Simulation summary

C18H12BrN3O3 (P-1, triclinic)
functional: rVV10
volume of the unit cell (74 atoms): 745.1 Å³
volume per atom: 10.07 Å³

EuGa2As2 (P2/m)
functional: PBE+U
volume of the unit cell: 496.2 Å³
number of formula units Z: 4

Ni7Sn (P-6m2, hexagonal)
functional: r2SCAN meta-GGA
volume of the unit cell (Z = 1): 93.18 Å³

In2CuGa3O6 (C2/m, monoclinic)
functional: MACE-MPA-0 (machine-learned potential)
volume of the unit cell: 304.4 Å³
number of formula units Z: 2